Simulation summary

Compound; Symmetry; Method; Result; experimental value
Heusler InMgPd2; -; DFT (r2SCAN); "ρ 8.81 g/cm^3; signed distance to the hull of all other phases (positive above) -21 meV per atom; E_coh 3.78 eV per atom; N(EF) 0.35 per eV per atom"; -
N4NbV3; P4/mmm, No. 123; DFT (r2SCAN); "ρ 6.767 g/cm^3; mean nearest-neighbour distance 2.030 angstrom; lattice parameter a 2.977 angstrom; lattice constant c 8.355 angstrom; average nearest-neighbor distance at the 6-coordinate V site 2.094 angstrom"; -
LaPd2Al2; P4/nmm; DFT (r2SCAN); "ρ 6.83 g/cm^3; signed distance to the hull of all other phases (positive above) -1 meV per atom; E_coh 4.75 eV per atom; N(EF) 0.71 per eV per atom"; -
Co5IrTa2; P4/mmm, No. 123; DFT (r2SCAN); "ρ 14.12 g/cm^3; signed distance to the hull of all other phases (positive above) 26 meV per atom; E_coh 6.02 eV per atom; N(EF) 0.48 per eV per atom"; -
Co2PbY; Pmma, No. 51; DFT (r2SCAN); "ρ 8.86 g/cm^3; signed distance to the hull of all other phases (positive above) 145 meV per atom; E_coh 4.30 eV per atom; N(EF) 0.67 per eV per atom"; -
Bi2FeGaO6; C2/m; r²SCAN+U; "ρ 7.44 g/cm^3; signed distance to the hull of all other phases (positive above) 32 meV per atom"; -
O6PbTc2; P4/mmm, No. 123; DFT (r2SCAN); "ρ 7.20 g/cm^3; E_coh 5.09 eV per atom; N(EF) 0.32 per eV per atom"; -
AsNa3S4; Pmn21, No. 31; DFT (r2SCAN); "ρ 2.09 g/cm^3; signed distance to the hull of all other phases (positive above) 52 meV per atom; E_coh 3.11 eV per atom"; -
AuCu3-type In3Sc; -; DFT (r2SCAN); "ρ 7.14 g/cm^3; signed distance to the hull of all other phases (positive above) -18 meV per atom; E_coh 3.20 eV per atom; N(EF) 0.52 per eV per atom"; -
CdLaSn2; P4/mmm, No. 123; DFT (r2SCAN); "ρ 7.51 g/cm^3; N(EF) 0.528 per eV per atom"; -
Ba2Co2O5; Cm, No. 8; r²SCAN+U; ρ 5.83 g/cm^3; -
Al2Y; Fd-3m, No. 227; DFT (PBEsol); "ρ 3.988 g/cm^3; mean nearest-neighbour distance 2.919 angstrom; lattice parameter a 7.808 angstrom; average nearest-neighbor distance at the 16-coordinate Y site 3.273 angstrom"; density 3.933 g/cm³ (X-ray density), a = 7.853 Å (C15)
Lu2MgO4; Fd-3m; DFT (r2SCAN); "ρ 7.70 g/cm^3; signed distance to the hull of all other phases (positive above) 135 meV per atom; E_coh 6.58 eV per atom"; -
Cu8Sn; I4/mmm; DFT (r2SCAN); "ρ 9.19 g/cm^3; signed distance to the hull of all other phases (positive above) 39 meV per atom; E_coh 3.79 eV per atom; N(EF) 0.29 per eV per atom"; -
KBaP; P63/mmc; r²SCAN+rVV10; "ρ 3.72 g/cm^3; E_coh 3.14 eV per atom"; -
Li4O8Pt3; P4332, No. 212; DFT (r2SCAN); "ρ 8.11 g/cm^3; signed distance to the hull of all other phases (positive above) 51 meV per atom; E_coh 4.35 eV per atom"; -
ILaS; P21/c, No. 14; r²SCAN+rVV10; "ρ 5.19 g/cm^3; signed distance to the hull of all other phases (positive above) -17 meV per atom; E_coh 5.14 eV per atom"; ILaS (orthorhombic, Pbca): density 5.18 g/cm³ (X-ray density)
Se2Ta; C2/m, No. 12; DFT (r2SCAN); "ρ 8.09 g/cm^3; signed distance to the hull of all other phases (positive above) 21 meV per atom; E_coh 5.25 eV per atom; N(EF) 0.42 per eV per atom"; Se2Ta (α): density 8.6 g/cm³
CsSe3U; Pm-3m, No. 221; r²SCAN+rVV10; "ρ 6.22 g/cm^3; signed distance to the hull of all other phases (positive above) -30 meV per atom; E_coh 4.46 eV per atom"; -
CdCl4Cu2; I-4, No. 82; r²SCAN+rVV10; "ρ 4.03 g/cm^3; signed distance to the hull of all other phases (positive above) 78 meV per atom; E_coh 3.02 eV per atom"; -
K2ZnBr4; P21/m; DFT (PBE); "ρ 3.06 g/cm^3; signed distance to the hull of all other phases (positive above) -24 meV per atom; E_coh 2.62 eV per atom"; -
Li2SiSeS4; Pnma; DFT (r2SCAN); "ρ 2.27 g/cm^3; E_coh 3.57 eV per atom"; -
NaNbO2; P63/mmc, No. 194; DFT (PBEsol); ρ 5.62 g/cm^3; -
Cs2CdGeBr6; P4mm; DFT (r2SCAN); "ρ 4.46 g/cm^3; signed distance to the hull of all other phases (positive above) 20 meV per atom; E_coh 2.78 eV per atom"; -